crystal  symmetry  case  experiment  theory  result
Ca$_2$MnAu$_4$Ga$_3$  P$\bar{4}$m2, No. 115  -  -  DFT (r2SCAN)  quadrupole coupling size (Mn) 3.46 MHz; highest NQR line (Mn) 1.04 MHz
BaAu$_{10}$In$_2$  Fmmm, No. 69  -  -  DFT (r2SCAN)  states at Fermi level with spin-orbit coupling 0.26 per eV per atom
BaSrZnF$_6$  Imm2, No. 44  -  -  G0W0+BSE  binding energy of the lowest direct exciton 1.611 eV; energy of the lowest bright exciton 7.035 eV; refractive index at 589 nm with excitons 1.554
C$_9$H$_{12}$ClN  P$\bar{1}$, No. 2  -  -  r²SCAN+rVV10  elastic constant (C44) 3.0 GPa; elastic constant (C55) 2.9 GPa; elastic constant (C66) 7.6 GPa; elastic constant (C14) 0.3 GPa; elastic constant (C15) -1.7 GPa; elastic constant (C16) -3.8 GPa
Y$_4$Se$_7$(103) surface  P$\bar{4}$2m, No. 111  -  -  r²SCAN+rVV10  surface energy 0.81 J/m²
Ag$_3$F$_4$  P6$_3$/m, No. 176  -  -  DFT (r2SCAN)  states at the Fermi level per eV per atom of its element (Ag 4d) 0.49; states at the Fermi level per eV per atom of its element (F 2p) 0.17
Kr  Fm$\bar{3}$m, No. 225  pressurized to 2 GPa  Kr (solid, Fm-3m) at ambient pressure: band gap = 11.61 eV  HISS  calculated smallest direct gap 9.486 eV
V2MoMnB4  No. 25  -  -  DFT (r2SCAN)  largest spin moment within a sphere 2.50 μB
orthorhombic CuTe  -  -  density = 7.09 g/cm³ (orthorhombic, 298 K)  rev-vdW-DF2  density 7.00 g/cm³; states at Fermi level 0.383 per eV per atom
FeSb$_2$O$_3$Br$_2$  P$\bar{1}$, No. 2  -  -  r²SCAN+U+rVV10  formation energy -1.29 eV per atom
Ba2GaSi  Amm2  -  -  DFT (r2SCAN)  volume 33.7 Å³ per atom
LaPd$_2$GaGe(100) surface  P4/nmm, No. 129  thickness t = 8.6 Å  -  DFT (r2SCAN)  surface energy 1.21 J/m²